Simulation summary

crystal & symmetry & system & functional & remark & result & measured \\
\hline
Ag$_{6}$BiCl$_{12}$ & R$\bar{3}$, No. 148 & - & r2SCAN+rVV10 & - & net moment 0.04 μB/atom & - \\
In$_{4}$N$_{3}$Sb & R3m, No. 160 & - & GFN1-xTB (tight binding) & doubtful: this method may have relaxed the cell to another structure than the given one & volume 18.5 Å³/atom & - \\
antifluorite K$_{2}$ReCl$_{6}$ & Fm$\bar{3}$m, No. 225 & +1.5% uniaxial strain along [001] & PBEsol+SOC & not the ground state & largest spin moment on one atom 2.191 μB; largest orbital moment on one atom, in size 0.068 μB & unstrained K2ReCl6 (Fm-3m): ordered moment = 2.7 μB (for Re, neutron diffraction) \\
LaNiCuGaSn & P4/nmm, No. 129 & - & r²SCAN & - & mean Bader basin volume (La) 22.1 Å³; mean Bader basin volume (Ni) 16.8 Å³; mean Bader basin volume (Cu) 16.5 Å³; mean Bader basin volume (Ga) 17.2 Å³; mean Bader basin volume (Sn) 24.4 Å³ & - \\
RbMgInP$_{2}$ & C2/m, No. 12 & - & r2SCAN+rVV10 shifted to the HSE06 gap & - & refractive index at 589 nm (at 36° from c) 2.77; refractive index at 589 nm (at 44° from a) 3.02; refractive index at 589 nm (along b) 3.16 & - \\
LiBeN & P21/c & at 600 K & r²SCAN & - & cubic forces at classical thermal displacements percent of harmonic 21; four phonon percent of heat carrying phonons scattering 12; tunnelling percent of conductivity 11 & - \\
CuGaTeSe & Cc, No. 9 & F incorporated on the Te sublattice (F$_{Te}$), in the growth that favours it most & r2SCAN+rVV10 with HSE06 band edges & - & formation energy with Fermi level at valence band top (charge +1) 1.43 eV; formation energy with Fermi level at valence band top (charge 0) 2.34 eV; formation energy with Fermi level at valence band top (charge -1) 2.81 eV & - \\
Cs2SnCd2Te4 & C2/m & on the lattice of Rb2SnCd2Te4 & HSE & - & computed band gap 1.38 eV & - \\
Ba$_{3}$InAs$_{3}$ & Pnma, No. 62 & - & r2SCAN+rVV10 & - & elastic constant (C11) 53.0 GPa; elastic constant (C12) 26.8 GPa; elastic constant (C13) 21.1 GPa; elastic constant (C22) 73.9 GPa; elastic constant (C23) 20.8 GPa; elastic constant (C33) 52.4 GPa & - \\
BaNb$_{7}$O$_{9}$ & P4/mmm, No. 123 & - & r²SCAN & metallic, and in good metals electrons carry most of the heat & electronic thermal conductivity by Wiedemann Franz at 300 K 20 W/(m K); bulk over shear modulus 1.65; longitudinal sound speed 7.45 km/s; transverse sound speed 4.32 km/s; mean sound speed 4.79 km/s; Debye temperature 608 K; minimum lattice thermal conductivity 1.6 W/(m K) & - \\
MgAu$_{3}$ & P6$_{3}$/mmc, No. 194 & - & r²SCAN & - & nearest neighbours (Au–Au) 2.87 Å; nearest neighbours (Mg–Au) 2.90 Å & - \\
NbSe$_{3}$ (001)/In (001) interface & - & - & r2SCAN+rVV10 & - & work of separation 0.659 J/m²; shortest distance across 2.70 Å & - \\
C23H38N2O & C2 & - & r2SCAN+rVV10 & - & quadrupole coupling size (N) 5.13 MHz; highest NQR line (N) 3.91 MHz & - \\
Mg6Rh2Ag & P-3m1 & - & r²SCAN & - & interband ε2 (0.5 eV) 78; interband ε2 (0.75 eV) 39; interband ε2 (1 eV) 23; interband ε2 (1.25 eV) 13; interband ε2 (1.5 eV) 11; interband ε2 (2 eV) 11 & - \\
Hg9Cd9Zn2Te4S16 & P-4 & - & r2SCAN+rVV10 & - & net moment 0.00 μB/atom & - \\
C$_{20}$H$_{8}$F$_{12}$N$_{2}$O$_{8}$Ru$_{2}$ & P$\bar{1}$, No. 2 & - & r2SCAN+rVV10 & - & energy above hull 226 meV/atom; cohesive energy 5.23 eV/atom; density 2.31 g/cm³ & - \\
Cs$_{2}$SrCdCl$_{6}$ & Fm$\bar{3}$m, No. 225 & - & PBEsol+D3 & without LO-TO splitting & top optical phonon 296 cm-1 & - \\
SrMg$_{3}$TiN$_{4}$ & I4$_{1}$/a, No. 88 & Al incorporated on the Mg sublattice (Al$_{Mg}$), site 16f at 0.02 0.41 0.06 & r2SCAN with HSE06 band edges & - & unpaired electrons (charge +1) 0.00; unpaired electrons (charge 0) 1; unpaired electrons (charge -1) 0.00 & - \\
InNb$_{2}$S$_{4}$ & Imm2, No. 44 & - & r²SCAN & - & unscreened plasma energy of free electrons 2.26 eV; least unscreened plasma energy over polarisations 0.31 eV; lowest plasmon 8.64 eV; sunlight absorbed by an opaque piece 67 %; daylight through a 10 nm film 44 %; width of hyperbolic range 0.26 eV & - \\
CoCu$_{2}$Al & C2/m, No. 12 & - & r2SCAN+rVV10 & - & net moment 0.25 μB/atom & - \\
Y$_{3}$Mg$_{2}$Pd$_{2}$ & Cmmm, No. 65 & - & r²SCAN & - & states at the Fermi level 0.58 per eV per atom & - \\
Pd14AuSn & Amm2 & - & r²SCAN & - & field gradient Vzz (Sn) 5.55 ×10²¹ V/m²; field gradient's asymmetry (Sn) 0.10 & - \\
SnGe$_{7}$Te$_{8}$ & R3m, No. 160 & - & r2SCAN+rVV10 and r2SCAN & - & strongest infrared line 94 cm-1; strongest infrared line's intensity 7498 km/mol; total infrared intensity 11508 km/mol; highest polar longitudinal frequency 181 cm-1 & - \\
wurtzite MgTe & P6$_{3}$mc, No. 186 & - & r2SCAN+rVV10 and r2SCAN & - & largest shear thickness coupling k2 2.7 %; largest clamped film e31f 0.24 C/m²; largest harvesting figure 0.9 GPa & - \\
Sr3Fe2RuO9 & P-3m1 & - & r2SCAN+U & - & field gradient Vzz (Fe) -0.13 ×10²¹ V/m²; field gradient's asymmetry (Fe) 0.00; field gradient Vzz (Ru) -0.08 ×10²¹ V/m²; field gradient's asymmetry (Ru) 0.00; quadrupole coupling size (Ru) 0.886 MHz; highest NQR line (Ru) 0.266 MHz & - \\
Mo$_{2}$P$_{3}$ & P$\bar{6}$m2, No. 187 & - & r²SCAN & - & computed band gap 0.00 eV & - \\
SrPbO$_{2}$ & P$\bar{3}$m1, No. 164 & on the lattice of BaSrO2 & HSE & - & mean distance to the nearest neighbour 2.637 Å; mean distance from the Pb site to its 6 nearest neighbours 2.674 Å & - \\
Sc$_{4}$Ir$_{7}$Ge$_{6}$ & Im$\bar{3}$m, No. 229 & - & r²SCAN & - & volume 15.9 Å³/atom & - \\
K$_{2}$Pb(OH)$_{6}$ & R$\bar{3}$, No. 148 & conduction electrons & r2SCAN + SOC & - & Seebeck coefficient at 900 K (doping 1e+18 per cm³) -550 μV/K; Seebeck coefficient at 900 K (doping 1e+19 per cm³) -353 μV/K; Seebeck coefficient at 900 K (doping 1e+20 per cm³) -170 μV/K & - \\
MgAu6In & Amm2 & - & r²SCAN & - & interband ε2 (3 eV) 7.6; interband ε2 (5 eV) 4.7 & - \\
HfCu$_{2}$Al & P6$_{3}$/mmc, No. 194 & Ge incorporated on the Al sublattice (Ge$_{Al}$), 1 in 8 & GGA-PBEsol & - & density of states within about 0.4 eV of the Fermi level 0.343 states/eV per atom & - \\
Bi$_{2}$Te & P$\bar{3}$m1, No. 164 & - & r2SCAN+rVV10 & - & rms displacement along one axis at 298 K (Bi) 0.126 Å; rms displacement along one axis at 298 K (Te) 0.118 Å & - \\